Task: estimate the HSE06 result for Nb3Al5As (#5).
Answer: unit cell volume 293.6 Å³, number of formula units Z 2 and volume per atom 16.31 Å³

Q: What does r2SCAN+D3(BJ)-ATM give for Sn7Si (#156)?
A: The unit cell volume is 263.0 Å³ and the number of formula units Z is 1.

Q: What does HSE06 give for BaSrO2 (#123)?
A: The unit cell volume (4 atoms) is 77.07 Å³ and the volume per atom is 19.27 Å³.

Task: estimate the PET-OMAD-S (machine-learned potential) result for Si2CSn (#40).
Answer: unit cell volume (Z = 4) 276.1 Å³

Q: What does PBEsol give for LaAl3C3 (#194)?
A: The unit cell volume (14 atoms) is 186.3 Å³.

Task: estimate the PBE result for Sc7Ni6Sb7 (R3).
Answer: unit cell volume (hexagonal axes) 1190 Å³ and number of formula units Z 3

Task: estimate the r2SCAN result for Sr2Ag4AuGa3 (#115).
Answer: unit cell volume 222.0 Å³ and number of formula units Z 1

Q: What does r2SCAN give for Pt10Au3Zn9 (#12)?
A: The unit cell volume is 1297 Å³ and the number of atoms in the cell is 88.

Task: estimate the MACE-MPA-0 (machine-learned potential) result for W4Mo2C3 (#8).
Answer: unit cell volume 228.1 Å³ and number of formula units Z 2

Task: estimate the PBEsol result for La3Au2Si4 (#12).
Answer: unit cell volume (Z = 2) 397.7 Å³ and volume per atom 22.10 Å³

Task: estimate the LDA result for InGaTe3 (#11).
Answer: unit cell volume 313.4 Å³, number of formula units Z 2 and volume per atom 31.34 Å³

Q: What does r2SCAN give for Nb4N5 (#87)?
A: The unit cell volume is 202.5 Å³ and the number of atoms in the cell is 18.

Task: estimate the PBE result for fluorite-type PtSn2.
Answer: unit cell volume (12 atoms) 281.6 Å³

Q: What does r2SCAN give for RbSiF5 (#62)?
A: The unit cell volume (28 atoms) is 406.0 Å³.

Q: What does PBEsol give for ReB3 (#166)?
A: The unit cell volume (hexagonal axes, Z = 6) is 215.6 Å³.

Task: estimate the r2SCAN result for LiF2H (#166).
Answer: unit cell volume (hexagonal axes) 98.07 Å³ and number of formula units Z 3